DFT results

Cs1 F6 Na1 Se1 (P312, no. 149), (0001) biaxial strain, ε∥ = +2%, ε⊥ = 0
functional: DFT-r2SCAN
lowest optical phonon at the zone centre (negative if imaginary): 27.71 cm⁻¹
mean electronic relative permittivity: 2.041
long-wavelength refractive index (mean over directions): 1.429
birefringence (extraordinary less ordinary index): -0.008

rock-salt CdS, under biaxial strain of +0.5% in the (110) plane
functional: rVV10
lowest optical phonon at the zone centre (negative if imaginary): 113.0 cm⁻¹

O2 Sr1 (Cmcm, no. 63), uniaxial [001] strain of +0.75%
functional: r2SCAN+D3(BJ)
lowest optical phonon at the zone centre (negative if imaginary): 83.74 cm⁻¹
mean electronic relative permittivity: 2.682
long-wavelength refractive index (mean over directions): 1.638

Cs1 Ir1 O2 (P3̄m1, no. 164)
functional: optB86b-vdW
lowest optical phonon at the zone centre (negative if imaginary): 37.53 cm⁻¹

AgIn2SbTe2 (I-4m2)
functional: DFT-r2SCAN
lowest optical phonon at the zone centre (negative if imaginary): 29.78 cm⁻¹

hexagonal BN
functional: rVV10
lowest optical phonon at the zone centre (negative if imaginary): 46.78 cm⁻¹

ordered Rb₀.₅Li₂.₅H₂At (C222, no. 21)
functional: DFT-r2SCAN
lowest optical phonon at the zone centre (negative if imaginary): -272.1 cm⁻¹
mean electronic relative permittivity: 3.970
long-wavelength refractive index (mean over directions): 1.993

WN2 (P-6m2), +1.2% biaxial strain in the (10-10) plane
functional: DFT-PBEsol
lowest optical phonon at the zone centre (negative if imaginary): 543.0 cm⁻¹
mean electronic relative permittivity: 13.99
long-wavelength refractive index (mean over directions): 3.740

Fe2 I1 Na1 O6 (R3, no. 146)
functional: HISS
lowest optical phonon at the zone centre (negative if imaginary): 100.0 cm⁻¹

In1 La4 Rh1 (C2/c, no. 15)
functional: DFT-PBEsol
lowest optical phonon at the zone centre (negative if imaginary): 24.52 cm⁻¹

ordered In₀.₂Ga₀.₈P₀.₄As₀.₆ (R3m, no. 160), (0001) biaxial strain, ε∥ = +2.4%, ε⊥ = 0
functional: DFT-HSE06
lowest optical phonon at the zone centre (negative if imaginary): 45.09 cm⁻¹

Al5 Co1 (P4/mmm, no. 123)
functional: DFT-PBEsol
lowest optical phonon at the zone centre (negative if imaginary): 75.31 cm⁻¹
resistivity from phonons at 300 K (in the basal plane): 6.836 μΩ cm
resistivity from phonons at 300 K (along c): 11.97 μΩ cm
electron-phonon coupling constant λ: 0.319
electrons' mean free path at 300 K: 13.32 nm

Pt2 Sc1 Si2 (I4/mmm, no. 139), fixed ScNi₂Si₂ cell
functional: DFT-HSE06
lowest optical phonon at the zone centre (negative if imaginary): 73.34 cm⁻¹

GeS2 (Pna21), on the lattice of SiS2
functional: DFT-r2SCAN
lowest optical phonon at the zone centre (negative if imaginary): 75.88 cm⁻¹
mean electronic relative permittivity: 5.866
long-wavelength refractive index (mean over directions): 2.422
experiment: unstrained GeS2 (amorphous): refractive index 2.2 (at 589 nm)

SrHfV2O8 (C2/m), -0.75% uniaxial strain along [001]
functional: DFT-PBEsol
lowest optical phonon at the zone centre (negative if imaginary): 41.45 cm⁻¹
mean electronic relative permittivity: 3.887
long-wavelength refractive index (mean over directions): 1.972

SiGe7 (P-4m2), at 4 GPa
functional: PET-MAD-S 1.6 (machine-learned potential)
lowest optical phonon at the zone centre (negative if imaginary): 66.91 cm⁻¹

C10H20N6NiO8S2 (P-1)
functional: rVV10
lowest optical phonon at the zone centre (negative if imaginary): 69.91 cm⁻¹

Br4 Li1 Sc1 (P2/m, no. 10)
functional: optB88-vdW
lowest optical phonon at the zone centre (negative if imaginary): 70.18 cm⁻¹

Cs1 Li1 O4 S1 (F4̄3m, no. 216)
functional: AM05
lowest optical phonon at the zone centre (negative if imaginary): 48.93 cm⁻¹
mean electronic relative permittivity: 2.319
long-wavelength refractive index (mean over directions): 1.523
birefringence (extraordinary less ordinary index): 0.000

Cd2 Ge1 O6 Zn3 (R3, no. 146)
functional: DFT-PBEsol
lowest optical phonon at the zone centre (negative if imaginary): 64.02 cm⁻¹

ordered In₀.₆Al₀.₄P₀.₆As₀.₄ (Imm2, no. 44), fixed In₃Ga₂P₃As₂ cell
functional: MACE-MPA-0 (machine-learned potential)
lowest optical phonon at the zone centre (negative if imaginary): 54.30 cm⁻¹

C1 Sn7 (P4̄3m, no. 215), [001]–[110] shear strain: +3%
functional: DFT-PBEsol
lowest optical phonon at the zone centre (negative if imaginary): 34.62 cm⁻¹

Ba1 Cu2 Te2 (P3̄m1, no. 164)
functional: SevenNet-l3i5 (machine-learned potential)
lowest optical phonon at the zone centre (negative if imaginary): 30.00 cm⁻¹

B4 Mo3 (Immm, no. 71)
functional: DFT-PBEsol
lowest optical phonon at the zone centre (negative if imaginary): 104.4 cm⁻¹

HgZn2Te3 (P3m1)
functional: PET-OMat-S (machine-learned potential)
lowest optical phonon at the zone centre (negative if imaginary): 25.61 cm⁻¹

WPtAgAl (F-43m)
functional: DFT-HSE06
lowest optical phonon at the zone centre (negative if imaginary): 93.23 cm⁻¹

CaAuSb (P63mc)
functional: PET-OMAD-S (machine-learned potential)
lowest optical phonon at the zone centre (negative if imaginary): 52.22 cm⁻¹

Nb1 Pt1 Rh1 Zn1 (I4̄m2, no. 119)
functional: SevenNet-0 (machine-learned potential)
lowest optical phonon at the zone centre (negative if imaginary): 76.57 cm⁻¹

C1 Zr3 (R3̄c, no. 167)
functional: DFT-PBEsol
lowest optical phonon at the zone centre (negative if imaginary): 92.53 cm⁻¹
resistivity from phonons at 300 K (in the basal plane): 84.96 μΩ cm
resistivity from phonons at 300 K (along c): 67.12 μΩ cm
electron-phonon coupling constant λ: 0.763
electrons' mean free path at 300 K: 2.327 nm

ordered Zn₀.₅Hg₀.₅Se (P3m1, no. 156)
functional: SevenNet-l3i5+D3(BJ) (machine-learned potential)
lowest optical phonon at the zone centre (negative if imaginary): 18.29 cm⁻¹

MgHfIrAl (F-43m), on the lattice of MgHfIrGa
functional: SevenNet-0 (machine-learned potential)
lowest optical phonon at the zone centre (negative if imaginary): 61.00 cm⁻¹

Ag1 Au1 Cu2 (P4/mmm, no. 123)
functional: PET-OMat-S (machine-learned potential)
lowest optical phonon at the zone centre (negative if imaginary): 87.33 cm⁻¹